DFT results

According to Meep, on r2SCAN+rVV10, rhombohedral Sb<sub>4</sub>Se<sub>3</sub> (space group R-3m) has a wire-grid extinction ratio at 248 nm of 18.9 dB and a wire-grid transmittance at 248 nm of 49 %.